Q: What does r2SCAN+rVV10 shifted to the HSE06 gap give for Mg$_{2}$In$_{2}$Se$_{5}$ (space group P-3m1)?
A: The ordinary refractive index at 589 nm is 2.63 and the n$_{c}$(589 nm) is 3.03.

Task: estimate the r2SCAN+rVV10 shifted to the HSE06 gap result for Sr8P5H (space group I-4).
Answer: ordinary refractive index at 589 nm 3.02 and n$_{c}$(589 nm) 3.15

Task: estimate the r2SCAN+rVV10 shifted to the HSE06 gap result for KInSnCl$_{6}$ (space group P312).
Answer: ordinary refractive index at 589 nm 1.88 and n$_{c}$(589 nm) 1.83

Q: What does r2SCAN+rVV10 shifted to the HSE06 gap give for CH$_{4}$N$_{5}$Cl (space group Cc)?
A: The principal refractive index at 589 nm (axis inclined 40° to c) is 1.50, the refractive index n$_{b}$ at 589 nm is 1.70 and the refractive index n at 35° from [100] (λ = 589 nm) is 2.02.

Q: What does r2SCAN shifted to the HSE06 gap give for BiSc$_{3}$(BO$_{3}$)$_{4}$ (space group R32)?
A: The ordinary refractive index at 589 nm is 1.97 and the n$_{c}$(589 nm) is 1.90.

Q: What does r2SCAN+rVV10 shifted to the HSE06 gap give for BaSe$_{2}$ (space group C2/c)?
A: The refractive index at 589 nm normal to the ab plane is 2.25, the refractive index n$_{b}$ at 589 nm is 2.93 and the refractive index n$_{a}$ at 589 nm is 4.15.

Q: What does r2SCAN+U shifted to the HSE06 gap give for Fe$_{9}$O$_{10}$ (space group P-1)?
A: The refractive index n at 29° from [100] (λ = 589 nm) is 1.96, the refractive index at 589 nm for light polarized at 34° to b is 2.31 and the principal refractive index at 589 nm (axis inclined 48° to c) is 2.59.

Q: What does r2SCAN+rVV10 shifted to the HSE06 gap give for CsLi$_{2}$BrCl$_{2}$ (space group Cmcm)?
A: The refractive index n$_{a}$ at 589 nm is 1.66, the refractive index n$_{b}$ at 589 nm is 1.65 and the n$_{c}$(589 nm) is 1.67.

Q: What does r2SCAN shifted to the HSE06 gap give for K$_{3}$(S$_{2}$O$_{7}$)(HSO$_{4}$) (space group P2$_{1}$/c)?
A: The refractive index (589 nm, nearly ⊥ ab plane) is 1.53, the refractive index n at 3° from [100] (λ = 589 nm) is 1.54 and the refractive index n$_{b}$ at 589 nm is 1.55.

Q: What does r2SCAN+rVV10 shifted to the HSE06 gap give for FrFe$_{2}$Se$_{3}$ (space group Cmcm)?
A: The refractive index n$_{a}$ at 589 nm is 3.10, the refractive index n$_{b}$ at 589 nm is 2.60 and the n$_{c}$(589 nm) is 3.22.

Q: What does r2SCAN+rVV10 shifted to the HSE06 gap give for Sr$_{2}$CeNpP$_{4}$ (space group P2/m)?
A: The refractive index n at 5° from [100] (λ = 589 nm) is 3.23, the refractive index n$_{b}$ at 589 nm is 3.29 and the refractive index (589 nm, nearly ⊥ ab plane) is 3.15.

Q: What does r2SCAN shifted to the HSE06 gap give for Y$_{4}$N$_{2}$Te$_{2}$Se (space group C2/m)?
A: The refractive index n$_{b}$ at 589 nm is 2.43, the principal refractive index at 589 nm (axis inclined 32° to c) is 2.94 and the refractive index n at 16° from [100] (λ = 589 nm) is 3.15.

Q: What does r2SCAN+rVV10 shifted to the HSE06 gap give for RbNaReBr6 (space group P-31c)?
A: The ordinary refractive index at 589 nm is 1.92 and the n$_{c}$(589 nm) is 1.91.

Task: estimate the r2SCAN shifted to the HSE06 gap result for Rb$_{3}$Hg$_{2}$Cl$_{2}$F$_{5}$ (space group I4/mmm).
Answer: ordinary refractive index at 589 nm 1.66 and n$_{c}$(589 nm) 1.74

Q: What does r2SCAN shifted to the HSE06 gap + spin-orbit coupling give for RbBi3S5 (space group Pnma)?
A: The refractive index n$_{a}$ at 589 nm is 3.75, the refractive index n$_{b}$ at 589 nm is 4.25 and the n$_{c}$(589 nm) is 4.04.

Task: estimate the r2SCAN+rVV10 shifted to the HSE06 gap result for C$_{14}$H$_{14}$IN$_{3}$O$_{3}$S (space group P-1).
Answer: refractive index n at 29° from [100] (λ = 589 nm) 1.69, principal refractive index at 589 nm (axis inclined 34° to c) 1.81 and refractive index at 589 nm for light polarized at 41° to b 2.14

Q: What does r2SCAN+rVV10 shifted to the HSE06 gap give for Gd$_{2}$Ag$_{2}$TeSe$_{3}$ (space group Cm)?
A: The refractive index at 589 nm for light polarized at 7° to b is 3.36, the refractive index n at 27° from [100] (λ = 589 nm) is 3.42 and the principal refractive index at 589 nm (axis inclined 28° to c) is 3.47.

Task: estimate the r2SCAN+rVV10 shifted to the HSE06 gap result for Cs$_{5}$AuO$_{2}$(CO$_{3}$) (space group Pmm2).
Answer: refractive index n$_{a}$ at 589 nm 1.69, refractive index n$_{b}$ at 589 nm 1.85 and n$_{c}$(589 nm) 1.74

Q: What does r2SCAN shifted to the HSE06 gap give for P3Te2O12 (space group R-3)?
A: The ordinary refractive index at 589 nm is 1.89 and the n$_{c}$(589 nm) is 1.74.

Q: What does r2SCAN shifted to the HSE06 gap give for MgHf$_{2}$O$_{5}$ (space group Cmcm)?
A: The refractive index n$_{a}$ at 589 nm is 1.87, the refractive index n$_{b}$ at 589 nm is 1.92 and the n$_{c}$(589 nm) is 1.87.

Task: estimate the r2SCAN shifted to the HSE06 gap result for Y$_{2}$O$_{2}$(SeO$_{4}$) (space group I4$_{1}$/acd).
Answer: ordinary refractive index at 589 nm 1.92 and n$_{c}$(589 nm) 1.96

Task: estimate the r2SCAN+rVV10 shifted to the HSE06 gap result for C$_{16}$H$_{10}$CdCl$_{2}$N$_{10}$S$_{2}$ (space group P-1).
Answer: refractive index at 589 nm for light polarized at 30° to b 1.57, refractive index (589 nm, nearly ⊥ ab plane) 1.95 and refractive index n at 31° from [100] (λ = 589 nm) 2.07

Q: What does r2SCAN shifted to the HSE06 gap give for Na$_{3}$Sc$_{2}$RhO$_{6}$ (space group C2/m)?
A: The refractive index at 589 nm normal to the ab plane is 1.91, the refractive index n$_{a}$ at 589 nm is 2.09 and the refractive index n$_{b}$ at 589 nm is 2.09.

Task: estimate the r2SCAN shifted to the HSE06 gap result for LaAg$_{2}$O$_{4}$ (space group I4$_{1}$/a).
Answer: ordinary refractive index at 589 nm 2.22 and n$_{c}$(589 nm) 2.80